PBE+U predicts that monoclinic MnV2O6 in C2/c has a cell volume (Z = 4) of 538.9 Å³.

DFT (r2SCAN) predicts that tetragonal Pt8Be in I4/mmm has a cell volume (18 atoms) of 264.1 Å³.

DFT (r2SCAN) predicts that HgTe in F-43m has a cell volume (8 atoms) of 284.2 Å³.

MACE-MPA-0 (machine-learned potential) predicts that monoclinic In2AlGaAs3Sb in Pm has a cell volume of 224.4 Å³, a number of formula units Z of 1 and a volume per atom of 28.05 Å³.

DFT (r2SCAN) predicts that SbB3O6 in C2 has a cell volume (Z = 2) of 221.0 Å³.

DFT-PBE predicts that rhombohedral GaP in R-3m has a cell volume (hexagonal axes, Z = 6) of 253.5 Å³.

AM05 gives orthorhombic CsCuS in Cmcm a cell volume (Z = 4) of 431.1 Å³.

DFT (r2SCAN) gives K2TeBr4 in I4/mmm a cell volume of 505.9 Å³, a number of atoms in the cell of 14 and a volume per atom of 36.14 Å³.

r2SCAN+D4+SOC gives Al5GaP5As in P1 a cell volume of 248.1 Å³ and a number of formula units Z of 1.

DFT (r2SCAN) gives hexagonal LiTi3N2 in P6_3/mmc a cell volume of 154.1 Å³ and a number of formula units Z of 2.

MACE-MPA-0 (machine-learned potential) predicts that hexagonal CoCu in P-6m2 has a cell volume (Z = 1) of 22.88 Å³ and a volume per atom of 11.44 Å³.

DFT-PBEsol predicts that monoclinic ordered BeGeP0.5As1.5 in C2 has a cell volume (16 atoms) of 303.3 Å³.

SevenNet-0 (machine-learned potential) gives rhombohedral ordered ZnSn0.5Si0.25Ge0.25O3 in R3 a cell volume (hexagonal axes, 60 atoms) of 630.9 Å³.

PET-MAD-S 1.6 (machine-learned potential) gives cubic Ga4AsBi3 in P-43m a cell volume (8 atoms) of 236.9 Å³.

DFT-PBEsol gives trigonal Hg4SSeTe2 in P3m1 a cell volume of 246.7 Å³ and a number of formula units Z of 1.

DFT (r2SCAN) predicts that CoGeS in P21/c has a cell volume of 171.5 Å³ and a number of formula units Z of 4.

rev-vdW-DF2 gives rock salt PbTe in Fm-3m a cell volume of 277.0 Å³, a number of formula units Z of 4 and a volume per atom of 34.63 Å³.

DFT-PBEsol predicts that hexagonal Hg3S2Te in P6_3mc has a cell volume (Z = 2) of 341.0 Å³ and a volume per atom of 28.41 Å³.

MACE-MPA-0 (machine-learned potential) gives KLaZrSnO6 in I-4 a cell volume (20 atoms) of 279.2 Å³ and a volume per atom of 13.96 Å³.

PET-OMAD-S (machine-learned potential) predicts that cubic LiLa3Ag4 in Im-3m has a cell volume of 399.9 Å³ and a number of atoms in the cell of 16.

r2SCAN+rVV10 gives orthorhombic Li2B3O4F3 in P2_12_12_1 a cell volume of 505.4 Å³, a number of formula units Z of 4 and a volume per atom of 10.53 Å³.

r2SCAN+D3(BJ) predicts that SnZnSe2 in P3m1 has a cell volume (Z = 2) of 219.9 Å³ and a volume per atom of 27.48 Å³.

DFT (r2SCAN) predicts that orthorhombic HfGe3 in Cmcm has a cell volume of 3058 Å³ and a number of formula units Z of 40.

r2SCAN+rVV10 predicts that Th2PoTe in P4/mmm has a cell volume (Z = 1) of 117.6 Å³.